Within r2SCAN+U, 6H-B phase of Ba3NiSb2O9 is found to have a conventional cell volume (Z = 2) of 418.5 Å³. Zr2HgI2Br2 in C2/m was studied in HSE (remark: doubtful: it relaxed to a cell whose proportions differ from the given one's by over 8%), where its volume of the conventional unit cell equals 513.6 Å³, its number of atoms in the cell equals 14 and its volume per atom equals 36.68 Å³. trigonal ZnSiN2 in P3m1 was studied in PBEsol+U, where its cell volume V equals 40.76 Å³ and its number of atoms in the cell equals 4. Within r2SCAN+rVV10, IrCl6F2 in P21/c is found to have a unit cell volume (18 atoms) of 388.1 Å³. Within r2SCAN+rVV10, trigonal TlPbBiF6 in P3m1 is found to have a volume of the conventional unit cell of 161.3 Å³, a number of formula units Z of 1 and a volume per atom of 17.92 Å³. ScIn2GaO6 in R3 was studied in SevenNet-l3i5 (machine-learned potential), where its cell volume (hexagonal axes) equals 363.2 Å³ and its number of formula units Z equals 3. Within r²SCAN, tetragonal Ba2HgP2 in I4/mmm is found to have a conventional cell volume (10 atoms) of 355.0 Å³ and a volume per atom of 35.50 Å³. Within vdW-DF3-opt1, triclinic GePSe in P-1 is found to have a unit cell volume (Z = 2) of 137.5 Å³. SrPtZn in P63/mmc was studied in GGA-PBEsol, where its cell volume V (Z = 2) equals 136.6 Å³. Ta2V3Ge in P63/mmc was studied in r²SCAN, where its cell volume (Z = 2) equals 179.0 Å³. trigonal K3Mg2CdF9 in P-3m1 was studied in GGA-PBEsol, where its volume of the unit cell (Z = 1) equals 209.1 Å³. tetragonal ordered Pd4Te0.5S0.5 in P-4 was studied in mBEEF, where its conventional cell volume equals 157.5 Å³ and its number of atoms in the cell equals 10.